Simulation summary

We ran DFT-r2SCAN on NbRu<sub>2</sub> (space group P6<sub>3</sub>/mmc, hexagonal) and found that its ρ<sub>calc</sub> is 10.91 g/cm3, its decomposition energy (negative if stable) is 105 meV/atom, its E<sub>coh</sub> is 6.50 eV/atom and its N(E<sub>F</sub>) is 0.86 per eV per atom.
When Sr<sub>2</sub>CoO<sub>4</sub> (space group I4/mmm, tetragonal) is calculated with DFT-r2SCAN, the spectrally averaged (400–700 nm) volume-normalised absorption of a small nanosphere in water is 27.4 μm² per μm³.
When crystalline Zr<sub>3</sub>TaN<sub>4</sub> on an amorphous HfO<sub>2</sub> substrate, interfacial oxygen 2 nm⁻² is calculated with DFT-r2SCAN (remark: a learned potential made the glass), the metal work function after separation from the dielectric is 4.628 eV and the unrelaxed work of separation is 4.274 J/m².
We ran DFT-r2SCAN on Ca<sub>2</sub>MgAl (space group Fm-3m, cubic) and found that its imaginary part of the interband dielectric function at 3 eV is 6.9 and its imaginary part of the interband dielectric function at 5 eV is 2.4.
When an O<sub>i</sub> center in Sm<sub>2</sub>O<sub>2</sub>(CN<sub>2</sub>) (space group P-3m1, trigonal) (at the allowed chemical potentials that minimize its formation energy) is calculated with r2SCAN with HSE06 band edges, the formation energy at the VBM for charge state 0 is 5.19 eV, the formation energy at the VBM for charge state -1 is 7.26 eV and the formation energy at the VBM for charge state -2 is 9.12 eV.
We ran DFT-r2SCAN on Na2Li2B2O5 (space group Cmcm) (at 300 K) and found that its median v<sub>g</sub> (heat carriers, highest-κ direction) is 2.6 km/s and its median lifetime of phonons carrying heat along the best-conducting direction is 0.79 ps.
When GaSnMoO6 (space group P42nm) is calculated with r2SCAN+U, the bulk modulus B<sub>0</sub> is 227 GPa.
We ran DFT-r2SCAN on LaYMn<sub>4</sub>Si<sub>4</sub> (space group P4/mmm, tetragonal) and found that its largest atomic magnetic moment is 3.40 μB, its J<sub>s</sub> is 0.00 T, its absolute DOS spin polarization at E<sub>F</sub> is 0.00 % and its energy gain of the FM state over the most stable alternative spin configuration is -106 meV per magnetic atom.
When RhCu<sub>5</sub> (space group R32, rhombohedral) is calculated with DFT-PBEsol, the E<sub>form</sub> is 0.0 eV/atom.
We ran r2SCAN+rVV10 on Rb2LiSbCl6 (space group Fm-3m) and found that its electric field gradient (EFG) V<sub>zz</sub> at rubidium nuclei is 0.00 ×10²¹ V/m², its electric field gradient (EFG) V<sub>zz</sub> at lithium nuclei is 0.00 ×10²¹ V/m², its electric field gradient (EFG) V<sub>zz</sub> at antimony nuclei is 0.00 ×10²¹ V/m², its electric field gradient (EFG) V<sub>zz</sub> at chlorine nuclei is 10.4 ×10²¹ V/m², its EFG asymmetry parameter η at the Cl site is 0.00 and its Cl quadrupolar coupling constant C<sub>Q</sub> (absolute value) is 20.6 MHz.
We ran DFT-r2SCAN on Mg<sub>6</sub>Pt<sub>5</sub>Zn (space group P2/m, monoclinic) and found that its ρλ product along the least favorable axis is 21.8 ×10⁻¹⁶ Ω m².
We ran HSE06 + SOC on YRh<sub>3</sub>Si<sub>2</sub> (space group P6/mmm, hexagonal) and found that its intrinsic σ/τ at room temperature is 610 ×10¹⁸ per Ω m s, its intrinsic σ/τ at 600 K is 630 ×10¹⁸ per Ω m s and its intrinsic σ/τ at 900 K is 640 ×10¹⁸ per Ω m s.
When a (001)-oriented surface of Zr<sub>2</sub>Nb (space group P4/nmm, tetragonal) (11.3-Å-thick slab) is calculated with DFT-r2SCAN, the surface energy γ is 1.5 J/m².
We ran DD-RSH-CAM on a Li<sub>Zn</sub> center in chalcopyrite ZnSiSb<sub>2</sub> and found that its trap level E<sub>t</sub> − E<sub>v</sub> (0/-1) is 0.01 eV and its trap depth E<sub>c</sub> − E<sub>t</sub> (0/-1) is 1.07 eV.
We ran DFT (LDA) on TiMoCo4Ag2 (space group P-4m2) and found that its mean density of states in a window of roughly ±0.2 eV centred on E<sub>F</sub> is 0.570 states/eV per atom.
When La<sub>4</sub>SnPS<sub>2</sub> (space group P2/m, monoclinic) is calculated with r2SCAN+rVV10, the C46 is 20.5 GPa.
We ran DFT-PBEsol on K<sub>2</sub>LiAgThO<sub>4</sub> (space group Cm, monoclinic) and found that its bulk modulus B<sub>0</sub> is 46 GPa.
When a (021)-oriented surface of NiAuF (space group Cmc2<sub>1</sub>, orthorhombic) (terminated by a half-occupied layer of Au over F and, on the other side, terminated by a half-occupied layer of Au over Au and Ni) is calculated with DFT-r2SCAN, the γ<sub>avg</sub> is 0.77 J/m² and the average tensile surface stress (τ<sub>11</sub> + τ<sub>22</sub>)/2 is 1.1 N/m.
We ran DFT-r2SCAN on Sc<sub>5</sub>PdAl<sub>4</sub> (space group P4/mmm, tetragonal) and found that its imaginary part of the interband dielectric function at 3 eV is 12 and its imaginary part of the interband dielectric function at 5 eV is 7.9.
When Ti2Pd on β-Ga2O3(100) is calculated with DFT-r2SCAN, the energy per unit interface area is -2.95 J/m².
When a K<sub>Ba</sub> center in Ba<sub>5</sub>Si<sub>2</sub>N<sub>6</sub> (space group P2<sub>1</sub>2<sub>1</sub>2<sub>1</sub>, orthorhombic) (Wyck. 4a, frac. coords. 0.17 0.74 0.23) is calculated with r2SCAN with HSE06 band edges (remark: further charges may be stable), the ZPL position for electron capture by a center of charge 0 is 1.91 eV, the Franck–Condon shift for electron capture at charge 0 is 0.50 eV, the avg. phonon energy (e⁻ capture at q = 0) is 57 meV, the lower-bound Huang-Rhys factor for capture of an electron by the defect with charge 0 is 8.7, the classical electron capture barrier for charge state 0 is 1.01 eV and the PL band maximum ħω_max for radiative capture of a CBM electron in charge state 0 is 1.42 eV.
When R-3m RbTmS2(10-11) on P42/mnm SnO2(100) is calculated with r2SCAN+rVV10 with HSE06 band edges (remark: 4f levels left out), the valence band lineup (RbTmS<sub>2</sub> measured from SnO<sub>2</sub>) is 2.31 eV and the conduction band lineup (RbTmS<sub>2</sub> measured from SnO<sub>2</sub>) is 2.64 eV.
When orthorhombic ScHg₂Sn (space group Cmcm, no. 63) is calculated with r2SCAN+rVV10, the E<sub>form</sub> is -0.3 eV/atom.
When KAsTeO6 (space group P312) is calculated with DFT-r2SCAN, the modulus of elasticity in shear is 35 GPa and the tensile modulus is 89 GPa.